DFT results

At the r2SCAN level, the (100) face of orthorhombic MgAl2GeN4 (Pmn21) shows a surface energy of 2.2 J/m2.

At the r2SCAN level, the (11-22) face of trigonal PbCdUO6 (P312) shows a surface energy of 0.8 J/m2.

At the r2SCAN level, the (110) face of cubic Mg4P6N12Te (I-43m) (remark: may be polar) shows a surface energy of 2.1 J/m2.

According to r2SCAN, the (01-1) face of triclinic Hf7ZrO16 (P1) has a surface energy of 1.4 J/m2.

At the r2SCAN level, the (100) face of monoclinic Cs2WOF6 (Cc) (remark: perhaps lowered by a distortion) shows a surface energy of 0.2 J/m2.

According to r2SCAN+U+rVV10, the (311) face of spinel nickel germanate has a surface energy of 2.1 J/m2.

According to r2SCAN, the (112) face of orthorhombic LaMn2SiC (Cmcm) has a surface energy of 1.2 J/m2.

At the r2SCAN level, the (11-20) face of trigonal InGa2AlP4 (P3m1) (film thickness 9.8 Å) shows a surface energy of 0.7 J/m2.

At the r2SCAN+rVV10 level, the (001) face of tetragonal Cd2TeS (I-42d) (outermost layer half a plane of Cd, subsurface TeS) shows a surface energy of 0.5 J/m2.

According to r2SCAN+rVV10, the (11-1) face of monoclinic C15H8O2NF3 (Cc) has a surface energy of 0.1 J/m2.

According to r2SCAN, the (101) face of orthorhombic tungsten dioxide (WO2) (Pnma) has a surface energy of 0.7 J/m2.

According to r2SCAN, the (11-20) face of hexagonal gallium iodate (Ga(IO3)3) (P63) (outermost layer half a plane of Ga, subsurface O) has a surface energy of 0.7 J/m2.

At the PET-OMAD-S (machine-learned potential) level, the (100) face of orthorhombic RbAuS2 (Cmcm) (film thickness 11.4 Å) shows a surface energy of 0.2 J/m2.

According to PBEsol, the (101) face of tetragonal NbRu3Ge2 (P4/mmm) (film thickness 5.7 Å) has a surface energy of 2.2 J/m2.

According to r2SCAN, the (010) surface of Ta3W2Mo2 (P-1) (6.0 Å film) (remark: doubtful: a label or description may not fit the structure that was computed) has a surface energy of 3.6 J/m2.

According to r2SCAN, the (10-1) face of monoclinic tristrontium uranate (Sr3UO6) (P21/c) has a surface energy of 1.0 J/m2.